Calculated properties

DFT-r2SCAN run on KHI2 in C2/c finished: cell volume V (16 atoms) = 632.9 Å³